First-principles data

| Crystal | Space group | Functional | Result |
|---|---|---|---|
| Tl₂VBr₂Cl₄ | C2/m, monoclinic | r²SCAN+U+rVV10 | absolute local spin moment on V including SOC 1.00 μB |
| Fr₂RbV₃F₁₂ | R3̄, rhombohedral | r²SCAN+U | absolute local spin moment on V including SOC 1.51 μB; total spin moment M_spin with spin–orbit coupling (SOC) 6.00 μB per formula unit |
| K2SbF6 | P42/mnm | r²SCAN | absolute local spin moment on Sb including SOC 0.17 μB |
| Co₄NiPt₃ | Immm, orthorhombic | r²SCAN | absolute local spin moment on Co including SOC 2.08 μB; absolute local spin moment on Ni including SOC 0.88 μB; absolute local spin moment on Pt including SOC 0.34 μB; total spin moment M_spin with spin–orbit coupling (SOC) 9.59 μB per formula unit |
| SrGeOsO₆ | C2, monoclinic | r²SCAN | absolute local spin moment on Os including SOC 0.75 μB |
| UGa₃ | Pm3̄m, cubic | r²SCAN | absolute local spin moment on U including SOC 2.09 μB |
| δ-Ti₃Hg | - | r²SCAN | absolute local spin moment on Ti including SOC 1.14 μB; total spin moment M_spin with spin–orbit coupling (SOC) 4.15 μB per formula unit |
| Ni₄Rh₂Pt₃ | C2/m, monoclinic | r²SCAN | absolute local spin moment on Ni including SOC 0.97 μB; absolute local spin moment on Rh including SOC 0.87 μB; absolute local spin moment on Pt including SOC 0.39 μB; total spin moment M_spin with spin–orbit coupling (SOC) 6.44 μB per formula unit |
| EuHgSnS₄ | Ama2, orthorhombic | r²SCAN+rVV10 | absolute local spin moment on Eu including SOC 6.77 μB |
| RbAgOsBr6 | C2 | r²SCAN+rVV10 | absolute local spin moment on Os including SOC 1.09 μB |
| Pb₂CoPoO₆ | P1̄, triclinic | r²SCAN+U | absolute local spin moment on Co including SOC 2.55 μB |
| K₂TlUBr₆ | C2/m, monoclinic | r²SCAN+U | absolute local spin moment on U including SOC 2.66 μB; total spin moment M_spin with spin–orbit coupling (SOC) 2.90 μB per formula unit |